MgAg5 (Cmmm) / DFT-r2SCAN / unit cell volume: 208.6 Å³ / number of atoms in the cell: 12
Sr<sub>8</sub>RuIr<sub>3</sub> (No. 221) / OFR2 / unit cell volume: 369.2 Å³ / number of atoms in the cell: 12 / volume per atom: 30.77 Å³
LaPtSi (No. 109) / DFT-r2SCAN / unit cell volume: 266.9 Å³ / number of formula units Z: 4 / volume per atom: 22.24 Å³
Cs<sub>2</sub>RbTlF<sub>4</sub> (No. 10) / PBEsol+D3(BJ) / unit cell volume: 183.6 Å³ / number of atoms in the cell: 8
CaNi<sub>5</sub> (No. 191) / DFT-PBEsol / unit cell volume (6 atoms): 78.94 Å³
Na<sub>4</sub>Au<sub>2</sub>PBi (No. 38) / DFT (LDA) / unit cell volume (16 atoms): 360.5 Å³
CsAgBiCl<sub>6</sub> (No. 5) / SevenNet-0 (machine-learned potential) / unit cell volume (Z = 2): 689.4 Å³
BaMgPt<sub>2</sub>Si (No. 119) / DFT-HSE06 / unit cell volume: 211.0 Å³ / number of formula units Z: 2 / volume per atom: 21.10 Å³
Sr<sub>2</sub>Nb<sub>2</sub>O<sub>5</sub> (No. 139) / DFT-r2SCAN / unit cell volume: 1024 Å³ / number of atoms in the cell: 72 / volume per atom: 14.22 Å³
NaCa<sub>2</sub>GaF<sub>8</sub> (No. 65) / DFT-r2SCAN / unit cell volume: 339.1 Å³ / number of formula units Z: 2
monoclinic MnWO4 (manganese(II) tungstate) (P2/c, No. 13) / PET-OMat-S (machine-learned potential) / unit cell volume (Z = 2): 146.4 Å³
CaCd<sub>2</sub>GaAl (No. 5) / PET-OMat-S (machine-learned potential) / unit cell volume: 231.1 Å³ / number of formula units Z: 2
CoTeBr (R3m) / rVV10 / unit cell volume (hexagonal axes): 216.0 Å³ / number of formula units Z: 3
Sc<sub>2</sub>LiAl<sub>2</sub> (No. 127) / GAM (remark: doubtful: it relaxed to a cell whose proportions differ from the given one's by over 8%) / unit cell volume: 188.0 Å³ / number of formula units Z: 2
ordered Sb<sub>0.5</sub>As<sub>2.5</sub>Ga<sub>2</sub> (No. 82) / DFT-r2SCAN / unit cell volume: 497.8 Å³ / number of atoms in the cell: 20
NbWMo<sub>2</sub>Se<sub>8</sub> (No. 25) / rev-vdW-DF2 / unit cell volume (Z = 1): 256.3 Å³
Li<sub>2</sub>MgIr<sub>3</sub>Ni<sub>3</sub>Ga<sub>3</sub> (No. 44) / DFT-PBEsol / unit cell volume: 298.1 Å³ / number of formula units Z: 2
Ni3AuCu2In2 (Amm2) / MACE-MPA-0 (machine-learned potential) / unit cell volume (Z = 2): 233.3 Å³
MgNa<sub>2</sub>SnSSe<sub>3</sub> (No. 8) / DFT-r2SCAN / unit cell volume: 460.9 Å³ / number of atoms in the cell: 16 / volume per atom: 28.81 Å³
Sr<sub>2</sub>CuO<sub>3</sub> (No. 71) / MACE-MPA-0 (machine-learned potential) / unit cell volume: 179.3 Å³ / number of formula units Z: 2 / volume per atom: 14.94 Å³
alpha-GaBr<sub>2</sub> (No. 52) / SevenNet-0 (machine-learned potential) / unit cell volume (24 atoms): 882.9 Å³ / volume per atom: 36.79 Å³
Ti6PdGe (Pm-3) / DFT-r2SCAN / unit cell volume (8 atoms): 127.8 Å³
In<sub>2</sub>AlGaN<sub>3</sub>Sb (No. 8) / DFT-HSE06 / unit cell volume: 292.4 Å³ / number of formula units Z: 2
Al<sub>4</sub>NAs<sub>3</sub> (No. 121) / PET-OMAD-S (machine-learned potential) / unit cell volume (16 atoms): 302.1 Å³
Eu(HF2)F (P4/nmm) / DFT-r2SCAN / unit cell volume (10 atoms): 138.1 Å³
Ga<sub>2</sub>AlP<sub>3</sub> (No. 156) / PET-OMat-S (machine-learned potential) / unit cell volume (6 atoms): 125.2 Å³ / volume per atom: 20.87 Å³
MgHgS2 (P3m1) / DFT-r2SCAN / unit cell volume: 194.8 Å³ / number of atoms in the cell: 8
HfRuIrIn (No. 216) / WC / unit cell volume: 263.4 Å³ / number of formula units Z: 4 / volume per atom: 16.46 Å³
LaMo<sub>5</sub> (No. 123) / DFT-PBEsol / unit cell volume (Z = 1): 105.6 Å³
MoReTe<sub>4</sub> (No. 187) / PBE+D3(BJ) / unit cell volume: 143.9 Å³ / number of atoms in the cell: 6 / volume per atom: 23.99 Å³
HfZrSi2O8 (I-4m2) / PET-OMat-S+D3(BJ) (machine-learned potential) / unit cell volume: 262.0 Å³ / number of formula units Z: 2 / volume per atom: 10.92 Å³
Ba<sub>2</sub>ZnGaH<sub>9</sub> (No. 146) / DFT-PBE / unit cell volume (hexagonal axes, 39 atoms): 530.0 Å³ / volume per atom: 13.59 Å³